Simulation summary

r²SCAN+rVV10 predicts that monoclinic NbWO5Cl (P21, #4) has a volume of the conventional unit cell of 256.6 Å³, a number of formula units Z of 2 and a volume per atom of 16.04 Å³.
r2SCAN gives orthorhombic Sr2MnHfS5 (Cmc21, #36) a volume of the conventional unit cell of 837.0 Å³, a number of atoms in the cell of 36 and a volume per atom of 23.25 Å³.
r2SCAN predicts that LaCo3Al2 (P6/mmm) (remark: doubtful) has a volume of the conventional unit cell of 97.17 Å³, a number of formula units Z of 1 and a volume per atom of 16.20 Å³.
r²SCAN+rVV10 gives hexagonal Hg7Cd4 (P-6m2, #187) a volume of the conventional unit cell of 258.2 Å³ and a number of formula units Z of 1.
PBEsol predicts that monoclinic CaMgAu4In2 (C2/m, #12) has a volume of the conventional unit cell of 314.2 Å³ and a number of atoms in the cell of 16.
PBEsol predicts that tetragonal YPt2SnP (P4/nmm, #129) has a volume of the conventional unit cell (Z = 2) of 191.6 Å³ and a volume per atom of 19.16 Å³.
MACE-MPA-0 (machine-learned potential) predicts that cubic RbOs2O6 (Fd-3m, #227) has a volume of the conventional unit cell (72 atoms) of 1076 Å³.
r2SCAN gives CaAl4O7 (C2/c) a volume of the conventional unit cell of 596.2 Å³ and a number of atoms in the cell of 48.
PBEsol gives monoclinic PdSnBiSb (Pm, #6) a volume of the conventional unit cell of 245.8 Å³ and a number of formula units Z of 2.
r2SCAN predicts that LaSeS (Cm) has a volume of the conventional unit cell of 338.3 Å³, a number of formula units Z of 4 and a volume per atom of 28.19 Å³.
r²SCAN+rVV10 gives hexagonal IrRh (P-6m2, #187) a volume of the conventional unit cell of 27.98 Å³, a number of formula units Z of 1 and a volume per atom of 13.99 Å³.
r²SCAN+rVV10 gives monoclinic LaGaSe2 (Pm, #6) a volume of the conventional unit cell (4 atoms) of 98.56 Å³.
HSE06+D3 gives KTaOBr4 (C2) a volume of the conventional unit cell (14 atoms) of 365.5 Å³.
r2SCAN gives trigonal LaAuSb (P3m1, #156) a volume of the conventional unit cell of 81.81 Å³ and a number of atoms in the cell of 3.
MACE-MPA-0 (machine-learned potential) predicts that MgCoC4N4Se4 (I-4) has a volume of the conventional unit cell of 676.0 Å³ and a number of atoms in the cell of 28.
LDA gives hexagonal Mg6SeS2Te3 (P-62m, #189) a volume of the conventional unit cell (Z = 1) of 262.5 Å³.
r2SCAN predicts that YbAg2Si2 (I4/mmm) has a volume of the conventional unit cell (10 atoms) of 185.1 Å³ and a volume per atom of 18.51 Å³.
r2SCAN predicts that La2N2Te (C2/c) has a volume of the conventional unit cell of 440.8 Å³, a number of atoms in the cell of 20 and a volume per atom of 22.04 Å³.
PBEsol gives tetragonal PtCuGa2 (I-4m2, #119) a volume of the conventional unit cell (8 atoms) of 111.0 Å³.
MACE-MPA-0 (machine-learned potential) predicts that cubic MgPb3O4 (P-43m, #215) has a volume of the conventional unit cell of 156.4 Å³, a number of atoms in the cell of 8 and a volume per atom of 19.56 Å³.
LDA predicts that rhombohedral ZrVN2 (R-3m, #166) has a volume of the conventional unit cell (hexagonal axes, 12 atoms) of 118.7 Å³.
SevenNet-0+D3(BJ) (machine-learned potential) predicts that 4H-SiC (P63mc, #186) has a volume of the conventional unit cell of 82.17 Å³, a number of formula units Z of 4 and a volume per atom of 10.27 Å³.
PBEsol predicts that RaPtBr6 (R-3m) has a volume of the conventional unit cell (hexagonal axes, 24 atoms) of 729.2 Å³.
r2SCAN predicts that cubic Rb2RuBr6 (Fm-3m, #225) has a volume of the conventional unit cell (36 atoms) of 1149 Å³ and a volume per atom of 31.92 Å³.
rev-vdW-DF2 gives monoclinic PtMoSe3Te (Pm, #6) a volume of the conventional unit cell (6 atoms) of 132.9 Å³.
HSEsol predicts that rhombohedral Li2YScC2 (R3m, #160) has a volume of the conventional unit cell (hexagonal axes) of 242.8 Å³ and a number of formula units Z of 3.
PBE gives Dy7Co3B8 (P6/mmm) a volume of the conventional unit cell of 263.3 Å³ and a number of formula units Z of 1.
r2SCAN gives orthorhombic AgSbSe (Pnma, #62) a volume of the conventional unit cell (Z = 4) of 353.9 Å³.
PBEsol predicts that orthorhombic PdAuCu2Sn2 (Imma, #74) has a volume of the conventional unit cell (24 atoms) of 411.0 Å³.
r2SCAN gives triclinic CaBi15Ti12O48 (P1, #1) a volume of the conventional unit cell of 972.8 Å³ and a number of atoms in the cell of 76.
PBE predicts that trigonal Pb4HgSnTe6 (P-3m1, #164) has a volume of the conventional unit cell (12 atoms) of 404.0 Å³.
PET-OMat-S (machine-learned potential) predicts that Ru7Al (Fm-3m) has a volume of the conventional unit cell (32 atoms) of 444.8 Å³.